According to PET-MAD-S 1.6+D3(BJ) (machine-learned potential), cubic perovskite cesium magnesium fluoride has a formation energy per atom of -3.5 eV/atom. At the PBEsol level, trigonal Pb2ZnF6 (space group #159) shows a formation energy per atom of -2.3 eV/atom. At the PBE level, triclinic Tl2SiS3 (space group #2) shows a formation energy per atom of -0.6 eV/atom. According to optB88-vdW, Cr2Bi (space group I4/mmm) (remark: doubtful: it includes the strain energy of another functional's geometry) has a formation energy per atom of 0.7 eV/atom. At the r2SCAN+rVV10 level, rhombohedral Sc3CuO (space group #167) shows a formation energy per atom of -1.5 eV/atom. At the r2SCAN level, tetragonal LaPdSi2P (space group #107) shows a formation energy per atom of -0.7 eV/atom. At the r2SCAN level, Pd5Bi4 (space group Pmm2) shows a formation energy per atom of -0.3 eV/atom. According to SevenNet-l3i5 (machine-learned potential), cubic CuWMoAl (space group #216) has a formation energy per atom of 0.1 eV/atom.